Simulation summary

tetragonal In4Mg2Sr (I4/mmm) | r2SCAN meta-GGA | real relative permittivity (n² − k²) at 633 nm: -15 | imaginary permittivity ε″ at 633 nm: 27
YCo2Si2 (I4/mmm) | r2SCAN meta-GGA | average Y Bader charge: 1.72 e | average Co Bader charge: -0.65 e | average Si Bader charge: -0.21 e
hexagonal ordered W0.5Mo0.5Se2 (P-6m2), carriers: holes | PBEsol, with the gap widened to HSE06's | high-frequency dielectric constant with the band gap corrected to the HSE06 value: 11.7 | static dielectric constant ε_0 with a scissor correction to the HSE06 gap: 12.0
cubic Co7Fe (Im-3m) | r2SCAN+SOC | orbital moment per Fe atom (M ∥ a): 0.049 Bohr magnetons
trigonal Sr2BaO3 (P-3m1), valence-band holes | HSE06+SOC | Seebeck coefficient (1e+18 cm⁻³ doping, 600 K): 856 μV/K | Seebeck coefficient (1e+19 cm⁻³ doping, 600 K): 658 μV/K | Seebeck coefficient (1e+20 cm⁻³ doping, 600 K): 460 μV/K | Seebeck coefficient (1e+21 cm⁻³ doping, 600 K): 269 μV/K
Imm2 Cu2SnTe3(010) grown on Fd-3m Lu2Sn2O7(110) | r2SCAN+rVV10 | smallest cross-interface atomic separation: 1.86 Å | interfacial dipole shift: 0.06 eV
cassiterite (SnO2), nearest-neighbor F_O–N_O pair | HSE06 hybrid DFT (remark: F_O–N_O(+6) can rearrange into a lower defect; F_O–N_O(+6) may not be converged; the host may rearrange around F_O–N_O(+6); shallow levels aren't counted) | highest stable charge state: 6 e
AlTa2C MAX phase (P63/mmc), B_i^{0} center, calculated in a cell of 32 atoms | DFT (PBEsol) | average DOS within approximately ±0.4 eV of the Fermi level: 0.359 states/eV per atom
half-Heusler RuTaSb | r2SCAN meta-GGA (remark: signs depend on the cell's orientation) | Pockels coefficient r41: -1.53 pm/V
Ta2Si3C5 (P3m1), -2.25% uniaxial strain along [0001] | r2SCAN meta-GGA | a-axis length: 3.200 Å | lattice parameter c: 13.24 Å | crystal density: 7.161 g/cm^3 | mean nearest-neighbour (NN) spacing: 1.924 Å | shortest Si–neighbor distance in the first coordination shell: 1.871 Å | longest center-to-vertex distance in the Si coordination polyhedron: 1.943 Å
Heusler InAu2Sc | r2SCAN meta-GGA | 3d-projected electron count per Sc site in the occupied bands: 1.9 | occupied Sc 3d band centre relative to E_F: -2.48 eV | 5d-projected electron count per Au site in the occupied bands: 9.6 | occupied Au 5d band centre relative to E_F: -5.06 eV | 5s-projected electron count per In site in the occupied bands: 1.3 | occupied In 5s band centre relative to E_F: -6.30 eV
hexagonal Al5Si (P-62m) | r2SCAN meta-GGA | heat of formation: 0.13 eV/atom
hexagonal Sn2Al3AuLa3 (P-62m) | r2SCAN meta-GGA | ω_p: 2.95 eV | Fermi-surface rms average of v_F: 4.26 ×10⁵ m/s | λ × ρ_0: 25.1 ×10⁻¹⁶ Ω m² | lowest plasma frequency ω_p: 2.40 eV | maximum plasma frequency: 3.18 eV | ρλ product along the best axis: 22.0 ×10⁻¹⁶ Ω m²
cubic SnLa3O (Pm-3m), (1 1 0) facet | r2SCAN+rVV10 | workfunction: 2.52 eV
triclinic KSe2Br4 (P1) | r2SCAN+rVV10 | ΔE(VB1–VB2): 0.18 eV
tetragonal U2SrK2O7 (I4/mmm) | r2SCAN+U | E above hull: 34 meV/atom | crystal density: 6.03 g/cm^3
monoclinic BiTeO4 (C2), 300 K | r2SCAN meta-GGA | ω at 50% κ_ph accumulation: 45 cm^-1 | ω at 90% κ_ph accumulation: 395 cm^-1
scheelite-type BiAsO4, (1 1 2) facet | r2SCAN meta-GGA | γ_surf: 0.71 J m-2
trigonal Mg5SrSb4 (P-3m1) | HSE06+SOC | intrinsic S_aa(600 K): -474 μV/K | intrinsic S_aa(900 K): -349 μV/K
monoclinic TiAs2O7 (C2/c), Ti_i center, at the allowed chemical potentials that minimize its formation energy | r2SCAN with HSE06 band edges (remark: further charges may be stable) | defect formation energy ΔH_D,q (q = +4, E_F = E_V): -7.84 eV | defect formation energy ΔH_D,q (q = +3, E_F = E_V): -5.48 eV
hexagonal HfNi2Sb (P63/mmc), (11-20) facet, non-spin-polarized | r2SCAN+rVV10 | γ_surf: 1.97 J m-2
R-3 MgPSe3(0001) on Fm-3m SnTe(100) | r2SCAN+rVV10 with HSE06 band edges | VBO (MgPSe3 relative to SnTe): -2.42 eV | CBO (MgPSe3 relative to SnTe): 0.327 eV
hexagonal PtDyAs (P63/mmc) | r2SCAN meta-GGA | DOS at E_F with SOC: 0.23 per eV per atom
non-crystalline hafnium niobium yttrium oxide (Hf0.51Nb0.31Y0.18O2.065) | r2SCAN+rVV10 (remark: a learned potential made the glass) | mass per unit volume: 7.141 g/cm^3 | Young's modulus: 125.452 GPa | average coordination number of the cations: 6.372 | average nearest-neighbor bond length: 2.118 Å | formation energy E_f: -3.469 eV/atom